DFT results

compound & space group & case & method & remark & result \\
\hline
cubic Sc2Ir6B & Fm-3m & - & OFR2 & doubtful: it includes the strain energy of another functional's geometry & formation energy -0.8 eV per atom \\
cubic TaNbVRu & F-43m & - & DFT (r2SCAN) & - & states at the Fermi level 0.47 per eV per atom \\
bromellite (BeO) & - & +2% equibiaxial strain in (10-10), other strain components zero & DFT (r2SCAN) & - & mean distance to the nearest neighbour 1.653 Å; shortest distance from Be to its first shell of neighbours 1.653 Å; longest distance from Be to its first shell of neighbours 1.681 Å \\
hexagonal MgLu2B6 & P6/mmm & ordering with P6/mmm symmetry, 33% of pairs unlike & DFT-PBEsol & - & density of states within about 0.4 eV of the Fermi level 0.219 states/eV per atom; energy relative to the P6/mmm order with 67% unlike pairs 8.243 meV/atom \\